Computed values

| crystal | space group | system | theory | result |
|---|---|---|---|---|
| hexagonal K$_{2}$PtO$_{3}$ | #193 | - | r²SCAN | E above hull 0.0 meV per atom; energy of cohesion 3.88 eV per atom; density 6.03 g/cm3; spin-orbit-corrected formation energy per atom -1.246 eV per atom |
| monoclinic Ca$_{3}$Fe$_{6}$Sn$_{2}$O$_{16}$ | #6 | - | HSE06 | largest unsigned sphere-projected magnetic moment among iron sites 4.03 Bohr magnetons; largest unsigned sphere-projected magnetic moment among oxygen sites 0.31 Bohr magnetons |
| orthorhombic ordered HgSe$_{0.5}$Te$_{0.5}$ | #31 | (100) face, 4.5 Å thin film | r²SCAN | surface electron affinity χ 3.9 eV |
| MnRuAs4 | P2/m | - | r²SCAN | bulk modulus K 99 GPa |